Formula & Space group & System & Functional & Result \\
\hline
Sr4GeTe5 & I4/mmm & on the lattice of Sr4SnTe5 & sX-LDA & computed energy gap 1.39 eV \\
FeDyC2 & Amm2 & - & DFT-r2SCAN & DOS at E_F 0.14 per eV per atom \\
SrAg2GaSn & Imm2 & - & DFT-PBEsol & length of lattice vector a 4.334 Å; cell length b 4.479 Å; cell length c 11.70 Å; density 7.189 g/cm^3; average nearest-neighbour interatomic distance 2.770 Å \\
Mo3Ta & P2_1/m & - & DFT-r2SCAN & formation energy from the elements -0.13 eV/atom \\
Sn4Ag2Sr3 & C2/m & - & DFT-r2SCAN & electron occupation of the 4d subshell per silver atom 9.8; barycentre of the filled part of the Ag 4d band referenced to the Fermi energy -5.02 eV; electron occupation of the 5s subshell per tin atom 1.6; barycentre of the filled part of the Sn 5s band referenced to the Fermi energy -7.38 eV; electron occupation of the 5p subshell per tin atom 3.5; barycentre of the filled part of the Sn 5p band referenced to the Fermi energy -2.07 eV \\
Ru4K2As3P & Amm2 & - & SevenNet-l3i5 (machine-learned potential) & compression modulus 38 GPa \\
OsKONBr5 & P-1 & - & r2SCAN+rVV10 & energy above the ground-state hull 34 meV/atom; cohesion energy 3.43 eV/atom; density 4.22 g/cm^3; SOC-corrected formation energy -0.693 eV/atom \\
TaCs7As4 & Pmn2_1 & - & r2SCAN+rVV10 & energy above the ground-state hull 0.0 meV/atom; cohesion energy 2.81 eV/atom; density 4.92 g/cm^3; SOC-corrected formation energy -0.637 eV/atom \\
Rh3Mo2V & Cmmm & - & DFT-r2SCAN & volume per atom 14.1 Å³/atom \\
Al3CuAs2Se2 & P-4m2 & hole carriers & HSE06 with spin–orbit coupling & Seebeck coefficient at 600 K and a carrier concentration of 1e+18 cm⁻³ 648 uV/K; Seebeck coefficient at 600 K and a carrier concentration of 1e+19 cm⁻³ 450 uV/K; Seebeck coefficient at 600 K and a carrier concentration of 1e+20 cm⁻³ 263 uV/K; Seebeck coefficient at 600 K and a carrier concentration of 1e+21 cm⁻³ 112 uV/K \\
Co2GaGe & P4/mmm & - & DFT-r2SCAN & Co magnetic moment 0.83 μ_B \\
m-zirconium oxide & - & complex of tantalum on the zirconium site and carbon on the oxygen site & DFT-HSE06 & (−1/+5) defect level above the top of the valence band 2.69 eV; (−1/+5) defect level below the bottom of the conduction band 2.51 eV \\
LaCuO3 & Ama2 & - & SevenNet-l3i5 (machine-learned potential) & lowest zone-center optical phonon frequency (negative if imaginary) 98.81 cm-1 \\
CaP2N4 & Cc & - & DFT-r2SCAN & Fröhlich α (electrons) 2.34; conduction-band polaron binding energy 176 meV; electron-polaron mass m_pol 1.7 m_e; hole–LO-phonon Fröhlich coupling α_h 3.00; E_bind of the hole polaron 225 meV; m_pol (holes) 3.1 m_e \\
Nb3Sc2C4 & C2/m & - & DFT-r2SCAN & length of lattice vector a 10.58 Å; cell length b 3.180 Å; cell length c 7.918 Å; density 5.940 g/cm^3; average nearest-neighbour interatomic distance 2.185 Å; conventional-cell β 119.1 degrees \\
Zn5Te4S & Imm2 & aluminum on the zinc site, site 4d at 0 0.41 0.05, in the growth that favours it most & r2SCAN+rVV10 with HSE06 band edges & defect formation energy of the +1 charge state for E_F at the valence band edge -0.38 eV; defect formation energy of the -1 charge state for E_F at the valence band edge 2.94 eV \\